Formula & Theory & Valence offset (film less substrate) [eV] \\
\hline
orthorhombic PbBr2(001) deposited on hexagonal WS2(0001) & r2SCAN+rVV10 with HSE06 band edges & -1.47 \\